Calculated properties

We ran r2SCAN+rVV10 on half-Heusler MgNiSb in F-43m and found that its density of electronic states g(E) within roughly 0.2 eV on either side of the Fermi level is 0.461 states/eV per atom and its mean magnitude of the group velocity on the Fermi surface is 6.954 10⁵ m/s.